r2SCANh run on Sc15W16MoN48 (space group P1) finished: unit cell volume (80 atoms) = 921.6 Å³, volume per atom = 11.52 Å³
DFT-r2SCAN run on Mg3IrBi (space group Pmma) finished: unit cell volume = 216.9 Å³, number of atoms in the cell = 10
r2SCAN+rVV10 run on GaSiI3 (space group P21/m) finished: unit cell volume (Z = 4) = 714.6 Å³, volume per atom = 35.73 Å³
DFT (LDA) run on 2H-WS2 (space group P63/mmc) finished: unit cell volume = 102.6 Å³, number of atoms in the cell = 6
DFT-PBE run on Cs3KCl4 (space group Pm-3m) finished: unit cell volume = 333.5 Å³, number of formula units Z = 1
DFT (LDA) run on ThRu2 (space group Fd-3m) finished: unit cell volume (24 atoms) = 425.3 Å³
DFT-r2SCAN run on ZrNi3Zn2 (space group P-3m1) finished: unit cell volume = 157.6 Å³, number of atoms in the cell = 12
r2SCAN+rVV10 run on LaYS3 (space group P21/m) finished: unit cell volume = 249.6 Å³, number of formula units Z = 2, volume per atom = 24.96 Å³
DFT-PBEsol run on MgZr2Al (space group P4/mmm) finished: unit cell volume (Z = 1) = 79.53 Å³, volume per atom = 19.88 Å³
r2SCAN+rVV10 run on BeHF (space group C2/m) finished: unit cell volume = 554.4 Å³, number of atoms in the cell = 48
DFT-r2SCAN run on KMn4AsSe3 (space group Cmcm) finished: unit cell volume (Z = 4) = 987.5 Å³
DFT-r2SCAN run on SrAl2Si2 (space group P-3m1) finished: unit cell volume = 113.1 Å³, number of formula units Z = 1, volume per atom = 22.61 Å³
r2SCAN+rVV10 run on chalcopyrite-ordered Ga2SbAs finished: unit cell volume = 405.1 Å³, number of formula units Z = 4, volume per atom = 25.32 Å³
LDA+U run on SrCeAlO4 (space group I4mm) finished: unit cell volume (Z = 2) = 168.9 Å³
r2SCAN-L run on HfB (space group Cmcm) finished: unit cell volume (8 atoms) = 103.1 Å³, volume per atom = 12.89 Å³
SevenNet-l3i5 (machine-learned potential) run on EuIn2Al2 (space group Imm2) finished: unit cell volume = 249.5 Å³, number of atoms in the cell = 10
DFT-HSE06 run on Sc2TiO5 (space group P21/c) finished: unit cell volume = 398.1 Å³, number of atoms in the cell = 32
r2SCAN+rVV10 run on PtTe3 (space group P-3m1) finished: unit cell volume = 318.5 Å³, number of atoms in the cell = 12, volume per atom = 26.54 Å³
rVV10 run on SrSn2Se4 (space group Fdd2) finished: unit cell volume (Z = 32) = 6924 Å³
r2SCAN+D4 run on GaSiSe (space group P63mc) finished: unit cell volume (Z = 4) = 278.4 Å³, volume per atom = 23.20 Å³
PBE+U run on CaNiV3O8 (space group R-3m) finished: unit cell volume (hexagonal axes, 39 atoms) = 517.9 Å³
r2SCAN+rVV10 run on C6H11F6N2P (space group P21/c) finished: unit cell volume = 949.4 Å³, number of formula units Z = 4
DFT-r2SCAN run on Sc2Ag2Cu2MgIn (space group P-4m2) finished: unit cell volume (Z = 1) = 140.8 Å³
DFT-r2SCAN run on La2ScGaO6 (space group P21/c) finished: unit cell volume = 251.8 Å³, number of formula units Z = 2, volume per atom = 12.59 Å³
CHGNet 0.3.0+D3(BJ) (machine-learned potential) run on K2PtC2 (space group P-3m1) finished: unit cell volume = 114.8 Å³, number of atoms in the cell = 5
DFT-r2SCAN run on CsKHfCl6 (space group P21/m) finished: unit cell volume = 540.9 Å³, number of formula units Z = 2, volume per atom = 30.05 Å³
DFT-PBEsol run on BeAl2O4 (space group Fd-3m) finished: unit cell volume = 457.5 Å³, number of atoms in the cell = 56
MACE-MPA-0 (machine-learned potential) run on CuHg2GaSe3S (space group P1) finished: unit cell volume (Z = 1) = 204.6 Å³
DFT-r2SCAN run on Ruddlesden-Popper Ba2SnO4 finished: unit cell volume (Z = 2) = 230.6 Å³, volume per atom = 16.47 Å³
r2SCAN+U+rVV10 run on Cu(HSO4)2 (space group P-1) finished: unit cell volume = 138.1 Å³, number of formula units Z = 1
DFT-r2SCAN run on ThTl3 (space group Pm-3m) finished: unit cell volume (Z = 1) = 110.8 Å³
r2SCAN+rVV10 run on Sr8RhCu2 (space group C2/m) finished: unit cell volume = 922.7 Å³, number of formula units Z = 2